- trigonal TlPbGaF₆ (P312, no. 149): r2SCAN meta-GGA electronic band gap at the r2SCAN level without SOC 4.64 eV
- CsRbCdBr4 (Ama2): r2SCAN meta-GGA electronic band gap at the r2SCAN level without SOC 4.11 eV
- rhombohedral Tl₂BaZnF₆ (R3̄, no. 148): r2SCAN meta-GGA electronic band gap at the r2SCAN level without SOC 4.58 eV
- rhombohedral Na₄Sc₃AsS₈ (R3̄m, no. 166): r2SCAN meta-GGA electronic band gap at the r2SCAN level without SOC 2.09 eV
- monoclinic TaOBr₂Cl (C2/m, no. 12): r2SCAN meta-GGA electronic band gap at the r2SCAN level without SOC 2.70 eV
- orthorhombic BaPbP₂O₇ (Pnma, no. 62): r2SCAN meta-GGA electronic band gap at the r2SCAN level without SOC 5.08 eV
- orthorhombic NaLiAg₂Cl₄ (Pmn2₁, no. 31): r2SCAN meta-GGA electronic band gap at the r2SCAN level without SOC 1.92 eV
- monoclinic C₈H₁₂N₂O₃ (P2₁, no. 4): r2SCAN meta-GGA electronic band gap at the r2SCAN level without SOC 5.75 eV
- orthorhombic GaGeI₃ (Cmcm, no. 63): r2SCAN meta-GGA electronic band gap at the r2SCAN level without SOC 1.82 eV
- C14H20O8 (C2): r2SCAN meta-GGA electronic band gap at the r2SCAN level without SOC 5.04 eV
- monoclinic C₁₀H₇BrN₂ (P2₁/c, no. 14): r2SCAN meta-GGA electronic band gap at the r2SCAN level without SOC 3.32 eV
- monoclinic Li₃PaS₄ (P2/c, no. 13): r2SCAN meta-GGA electronic band gap at the r2SCAN level without SOC 2.00 eV
- CaBi2F12 (P-1): r2SCAN meta-GGA electronic band gap at the r2SCAN level without SOC 3.54 eV
- monoclinic Pa₂O₃Br₄ (C2/m, no. 12): r2SCAN meta-GGA electronic band gap at the r2SCAN level without SOC 2.09 eV
- rhombohedral Mg₂NF (R3̄m, no. 166): r2SCAN meta-GGA electronic band gap at the r2SCAN level without SOC 1.32 eV
- monoclinic ordered Mg₀.₅Cd₀.₅Se (Cm, no. 8): r2SCAN meta-GGA electronic band gap at the r2SCAN level without SOC 2.08 eV